Calculated properties

Q: What does r2SCAN give for IrS2 (P-3m1)?
A: The cell volume V (3 atoms) is 52.92 Å³.

Q: What does PBE give for GaInCaAs2 (P-3m1)?
A: The cell volume V is 256.4 Å³ and the number of atoms in the cell is 10.

Q: What does r²SCAN+U give for CsNa2Fe3P4O14Cl (C2/c)?
A: The cell volume V is 1323 Å³ and the number of atoms in the cell is 100.

Task: estimate the PBEsol result for Cd2MgZnS2Se2 (Pm).
Answer: cell volume V 194.9 Å³ and number of formula units Z 1

Q: What does PBE give for B2 PtTi?
A: The cell volume V (Z = 1) is 32.09 Å³.

Task: estimate the revPBE result for LiGaSe2 (Pna21).
Answer: cell volume V (16 atoms) 399.8 Å³ and volume per atom 24.99 Å³

Task: estimate the PET-MAD-S 1.6 (machine-learned potential) result for LaCaCsBr6 (P312).
Answer: cell volume V (Z = 1) 391.8 Å³

Task: estimate the LDA+SOC result for WP (I41md).
Answer: cell volume V 112.5 Å³ and number of atoms in the cell 8

Q: What does HSE06 give for LaCuOS (P4/nmm)?
A: The cell volume V (Z = 2) is 135.8 Å³.

Task: estimate the r2SCAN result for Sc4Si2N (I4/mmm).
Answer: cell volume V (14 atoms) 253.9 Å³ and volume per atom 18.13 Å³

Q: What does r2SCAN give for Ru3Ge2 (P21)?
A: The cell volume V (40 atoms) is 565.6 Å³.

Task: estimate the TM result for ZnMgSi2As4 (I-4).
Answer: cell volume V 354.6 Å³ and number of atoms in the cell 16

Q: What does r2SCAN give for TiBa3O5 (Amm2)?
A: The cell volume V is 300.6 Å³ and the number of atoms in the cell is 18.

Q: What does r2SCAN give for TaCuAgCsTe4 (Ama2)?
A: The cell volume V is 1131 Å³, the number of formula units Z is 4 and the volume per atom is 35.33 Å³.

Q: What does SevenNet-0 (machine-learned potential) give for La2ZnCd2Ga2 (Cm)?
A: The cell volume V (14 atoms) is 335.1 Å³.

Q: What does PBEsol give for Ba2ZrTiO6 (P4/mmm)?
A: The cell volume V (10 atoms) is 136.2 Å³ and the volume per atom is 13.62 Å³.

Task: estimate the r2SCAN result for cubic TaScPb2O6 (Fm-3m).
Answer: cell volume V (40 atoms) 538.0 Å³

Task: estimate the MACE-MPA-0 (machine-learned potential) result for MnNaF4 (P21/c).
Answer: cell volume V (Z = 2) 165.5 Å³

Task: estimate the optB88-vdW result for SnPb4Te5 (I4/mmm).
Answer: cell volume V (Z = 2) 722.4 Å³

Task: estimate the r2SCAN result for cristobalite-type BPO4 (I-4).
Answer: cell volume V (12 atoms) 125.9 Å³ and volume per atom 10.49 Å³

Task: estimate the PBE result for HfGeSi4N8 (I-4).
Answer: cell volume V 306.1 Å³, number of atoms in the cell 28 and volume per atom 10.93 Å³

Task: estimate the r2SCAN result for BaNi2Ge2 (C2/m).
Answer: cell volume V 205.4 Å³ and number of formula units Z 2

Q: What does PBEsol give for CeRbS2 (R-3m)?
A: The cell volume V (hexagonal axes, Z = 3) is 341.5 Å³.

Q: What does HISS give for Sn2Ge4SeTe5 (P3m1)?
A: The cell volume V is 345.4 Å³ and the number of atoms in the cell is 12.

Q: What does PBEsol give for BaCoFeAs2 (I-4m2)?
A: The cell volume V (10 atoms) is 189.4 Å³.

Q: What does HSE06 give for MoS3 (Imma)?
A: The cell volume V is 303.1 Å³ and the number of formula units Z is 4.

Q: What does r²SCAN+SOC give for Y2Sb (P4/nmm)?
A: The cell volume V (6 atoms) is 169.7 Å³.

Q: What does LDA give for RbNa5S6 (Amm2)?
A: The cell volume V is 545.2 Å³ and the number of formula units Z is 2.

Task: estimate the r2SCAN result for Ni3Ga2Si (P-3m1).
Answer: cell volume V 69.24 Å³ and number of atoms in the cell 6

Task: estimate the rVV10 result for TeO3 (Pnnm).
Answer: cell volume V (16 atoms) 199.2 Å³

Task: estimate the r2SCAN result for ZnNi16Ca2 (R3m).
Answer: cell volume V (hexagonal axes) 709.6 Å³, number of atoms in the cell 57 and volume per atom 12.45 Å³

Task: estimate the PBEsol+D3(BJ) result for InGa2AlP4 (P-4m2).
Answer: cell volume V 169.3 Å³ and number of formula units Z 1